- orthorhombic Ba₃Al₂P₄ [#62], 600 K: r2SCAN+rVV10 upper cut-off frequency enclosing 50% of the integrated spectral thermal conductivity κ(ω) 34 cm-1, upper cut-off frequency enclosing 90% of the integrated spectral thermal conductivity κ(ω) 132 cm-1
- orthorhombic PbMnO(BO₃) [#62], 300 K: r2SCAN+U upper cut-off frequency enclosing 50% of the integrated spectral thermal conductivity κ(ω) 41 cm-1, upper cut-off frequency enclosing 90% of the integrated spectral thermal conductivity κ(ω) 231 cm-1
- ZnMo2O4 [Fd-3m], at 300 K: r2SCAN+U upper cut-off frequency enclosing 50% of the integrated spectral thermal conductivity κ(ω) 73 cm-1, upper cut-off frequency enclosing 90% of the integrated spectral thermal conductivity κ(ω) 164 cm-1
- KSbB2O6 [Cc], at 300 K: DFT-r2SCAN upper cut-off frequency enclosing 50% of the integrated spectral thermal conductivity κ(ω) 52 cm-1
- orthorhombic CuIrSiS₄ [#74], 300 K: DFT-r2SCAN upper cut-off frequency enclosing 50% of the integrated spectral thermal conductivity κ(ω) 56 cm-1, upper cut-off frequency enclosing 90% of the integrated spectral thermal conductivity κ(ω) 152 cm-1
- zinc-blende BAs, 300 K: DFT-r2SCAN upper cut-off frequency enclosing 50% of the integrated spectral thermal conductivity κ(ω) 185 cm-1, upper cut-off frequency enclosing 90% of the integrated spectral thermal conductivity κ(ω) 250 cm-1
- trigonal GeSi₃O₈ [#154], 600 K: DFT-r2SCAN upper cut-off frequency enclosing 50% of the integrated spectral thermal conductivity κ(ω) 56 cm-1, upper cut-off frequency enclosing 90% of the integrated spectral thermal conductivity κ(ω) 190 cm-1
- orthorhombic SrCuO₂, 600 K: DFT-r2SCAN upper cut-off frequency enclosing 50% of the integrated spectral thermal conductivity κ(ω) 66 cm-1, upper cut-off frequency enclosing 90% of the integrated spectral thermal conductivity κ(ω) 226 cm-1
- orthorhombic NaLi₂AsO₄ [#31], 600 K: DFT-r2SCAN upper cut-off frequency enclosing 50% of the integrated spectral thermal conductivity κ(ω) 67 cm-1, upper cut-off frequency enclosing 90% of the integrated spectral thermal conductivity κ(ω) 259 cm-1
- orthorhombic CdZnCo₂F₈ [#65], 300 K: r2SCAN+U upper cut-off frequency enclosing 50% of the integrated spectral thermal conductivity κ(ω) 66 cm-1, upper cut-off frequency enclosing 90% of the integrated spectral thermal conductivity κ(ω) 202 cm-1
- cubic Ca₆TiO₈ [#225], 600 K: DFT-r2SCAN upper cut-off frequency enclosing 50% of the integrated spectral thermal conductivity κ(ω) 81 cm-1, upper cut-off frequency enclosing 90% of the integrated spectral thermal conductivity κ(ω) 240 cm-1
- CdP4 [P21/c], at 300 K: DFT-r2SCAN upper cut-off frequency enclosing 50% of the integrated spectral thermal conductivity κ(ω) 115 cm-1, upper cut-off frequency enclosing 90% of the integrated spectral thermal conductivity κ(ω) 291 cm-1
- BaMg2Sb2 [P-3m1], at 600 K: r2SCAN+rVV10 upper cut-off frequency enclosing 50% of the integrated spectral thermal conductivity κ(ω) 55 cm-1, upper cut-off frequency enclosing 90% of the integrated spectral thermal conductivity κ(ω) 90 cm-1
- painite (CaAl₉ZrO₁₅(BO₃)), 600 K: DFT-r2SCAN upper cut-off frequency enclosing 50% of the integrated spectral thermal conductivity κ(ω) 112 cm-1, upper cut-off frequency enclosing 90% of the integrated spectral thermal conductivity κ(ω) 396 cm-1
- tetragonal In₂SbAs [#115], 300 K: r2SCAN+rVV10 upper cut-off frequency enclosing 50% of the integrated spectral thermal conductivity κ(ω) 31 cm-1, upper cut-off frequency enclosing 90% of the integrated spectral thermal conductivity κ(ω) 73 cm-1
- cubic Ba₂ZnIrO₆ [#225], 600 K: DFT-r2SCAN upper cut-off frequency enclosing 50% of the integrated spectral thermal conductivity κ(ω) 75 cm-1, upper cut-off frequency enclosing 90% of the integrated spectral thermal conductivity κ(ω) 200 cm-1
- Cd2Sn2SbAs3 [C2], at 600 K: r2SCAN+rVV10 upper cut-off frequency enclosing 50% of the integrated spectral thermal conductivity κ(ω) 25 cm-1, upper cut-off frequency enclosing 90% of the integrated spectral thermal conductivity κ(ω) 84 cm-1
- cubic NaBa₄Sb₃O₁₂ [#229], 300 K: DFT-r2SCAN upper cut-off frequency enclosing 50% of the integrated spectral thermal conductivity κ(ω) 56 cm-1, upper cut-off frequency enclosing 90% of the integrated spectral thermal conductivity κ(ω) 208 cm-1
- orthorhombic CaLuO(BO₃) [#62], 300 K: DFT-r2SCAN upper cut-off frequency enclosing 50% of the integrated spectral thermal conductivity κ(ω) 52 cm-1, upper cut-off frequency enclosing 90% of the integrated spectral thermal conductivity κ(ω) 244 cm-1
- rhombohedral TlNdS₂ [#166], 300 K: r2SCAN+rVV10 upper cut-off frequency enclosing 50% of the integrated spectral thermal conductivity κ(ω) 66 cm-1, upper cut-off frequency enclosing 90% of the integrated spectral thermal conductivity κ(ω) 133 cm-1
- cubic CuMnCr₄Se₈ [#216], 600 K: DFT-r2SCAN upper cut-off frequency enclosing 50% of the integrated spectral thermal conductivity κ(ω) 42 cm-1, upper cut-off frequency enclosing 90% of the integrated spectral thermal conductivity κ(ω) 91 cm-1
- monoclinic HfV₂F₈ [#12], 300 K: r2SCAN+U upper cut-off frequency enclosing 50% of the integrated spectral thermal conductivity κ(ω) 52 cm-1, upper cut-off frequency enclosing 90% of the integrated spectral thermal conductivity κ(ω) 179 cm-1
- monoclinic MgCoP₄O₁₂ [#15], 300 K: r2SCAN+U upper cut-off frequency enclosing 50% of the integrated spectral thermal conductivity κ(ω) 67 cm-1
- cubic TaPtAl [#216], 600 K: DFT-r2SCAN upper cut-off frequency enclosing 50% of the integrated spectral thermal conductivity κ(ω) 78 cm-1, upper cut-off frequency enclosing 90% of the integrated spectral thermal conductivity κ(ω) 119 cm-1